DFT results

Within r2SCAN, CaRh2InSi in I4mm, no. 107 (pressurized to 5 GPa) is found to have a lowest Γ-point phonon frequency excluding acoustic modes (imaginary reported as negative) of 126.5 cm⁻¹. Within PET-OMat-S (machine-learned potential), delta-WN in P-6m2 is found to have a lowest Γ-point phonon frequency excluding acoustic modes (imaginary reported as negative) of 324.5 cm⁻¹.